Compound  Symmetry  Functional  Result
TiW5Al2  P-4m2  DFT (PBEsol)  unit cell volume 121.7 Å³; number of formula units Z 1
B19 VPt  Pmma  mBEEF  unit cell volume (4 atoms) 54.67 Å³
Lu5GeS5  No. 12  DFT (r2SCAN)  unit cell volume (Z = 2) 490.6 Å³
BaPbHf2O6  Pmm2  MACE-MPA-0+D3(BJ) (machine-learned potential)  unit cell volume 145.2 Å³; number of atoms in the cell 10
HgGa2O4  No. 227  DFT (r2SCAN)  unit cell volume 659.1 Å³; number of formula units Z 8
LiFeNi2  No. 225  DFT (r2SCAN)  unit cell volume (Z = 4) 176.8 Å³
yttrium chloride  No. 12  hybrid DFT (HSE06)  unit cell volume 568.0 Å³; number of formula units Z 4
La2Pt3Al5  Ibam  DFT (r2SCAN)  unit cell volume (Z = 4) 785.2 Å³